cubic CuTa (Pm3̄m, cubic)
functional: DFT-PBE
cell volume (2 atoms): 30.41 Å³

beta-Ge3N4 (P63/m)
functional: DFT-PBEsol
cell volume: 173.4 Å³
number of formula units Z: 2
volume per atom: 12.38 Å³

YZn4 (I4/mmm)
functional: DFT-r2SCAN
cell volume (10 atoms): 176.7 Å³

BaAgGa (P4/nmm)
functional: r2SCAN+SOC
cell volume (6 atoms): 172.8 Å³

NaCaHoH6 (P-6)
functional: DFT-r2SCAN
cell volume: 100.4 Å³
number of formula units Z: 1
volume per atom: 11.15 Å³

VSn2S2Se4 (Cm)
functional: rVV10
cell volume: 436.7 Å³
number of atoms in the cell: 18
volume per atom: 24.26 Å³

trigonal ReSSe (P3m1, trigonal)
functional: PBE+D3(BJ)
cell volume (12 atoms): 214.9 Å³

hexagonal Al₆WTa (P6̄m2, hexagonal)
functional: DFT-PBEsol
cell volume: 123.2 Å³
number of formula units Z: 1

monoclinic Hf₄Te₃Se₅ (Pm, monoclinic)
functional: DFT-r2SCAN
cell volume: 350.0 Å³
number of formula units Z: 1

orthorhombic CuBS₂ (Amm2, orthorhombic)
functional: rev-vdW-DF2
cell volume (Z = 2): 125.7 Å³

tetragonal AgTi₂ (I4/mmm, tetragonal)
functional: SCAN
cell volume (Z = 2): 101.5 Å³

trigonal TiGeSi₂C₂Sn₂ (P3m1, trigonal)
functional: SevenNet-l3i5 (machine-learned potential)
cell volume (8 atoms): 152.9 Å³

monoclinic Ga₅PN₃As (Cm, monoclinic)
functional: PET-MAD-S 1.6 (machine-learned potential)
cell volume (20 atoms): 295.5 Å³

W2S5 (P1)
functional: r2SCAN+rVV10
cell volume: 1380 Å³
number of formula units Z: 10

tetragonal Cu₁₄Ni₁₄CoNbH₁₆ (P4, tetragonal)
functional: DFT-r2SCAN
cell volume (Z = 1): 370.3 Å³

Ra2CaMoO6 (Fm-3m)
functional: DFT-HSE06
cell volume (Z = 4): 607.2 Å³